Within G0W0+BSE, triclinic C$_{10}$HgMn$_{2}$O$_{10}$ (#2) is found to have a binding energy of the lowest direct exciton of 1.194 eV, an energy of the lowest bright exciton of 3.768 eV and a refractive index at 589 nm with excitons of 2.032.